r2SCAN+DMFT at 600 K with a fixed double counting predicts that manganese aluminum carbide (Mn3Al2C) (space group P4_132) (double counting: fixed, bands: r2scan, kelvin: 600) has a magnetic ions' share of the states at the poorer edge of the gap by DMFT, taken as 0 if there is no gap or a wide band sets it of 0.00 %.
r2SCAN+rVV10 with HSE06 band edges gives the hexagonal MoS2 (0001)/InP (111)B heterojunction a valence offset (film less substrate) of 0.580 eV and a conduction offset (film less substrate) of 0.644 eV.